{"compound": "gamma-BiB3O6", "space_group": "P21/c", "system": "at 600 K", "method": "r²SCAN", "frequency below which phonons contribute 50% of κ_L in 100 nm grains [cm-1]": 211, "frequency below which phonons contribute 90% of κ_L in 100 nm grains [cm-1]": 718}
{"compound": "tetragonal CsGdTe₄", "space_group": "P4/nbm", "method": "r²SCAN+rVV10", "net magnetic moment μ [μB per atom]": 0.0}
{"compound": "orthorhombic NaCuTiS₃", "space_group": "Pnma", "system": "F_S, site 4c at 0.09 0.25 0.57, in the growth that favours it most", "method": "r²SCAN with HSE06 band edges", "defect formation energy at the valence band maximum (q = +1) [eV]": 0.14}
{"compound": "rhombohedral La₃Zn₂Sb₃O₁₄", "space_group": "R3̄m", "method": "r²SCAN", "formation energy [eV/atom]": -2.4}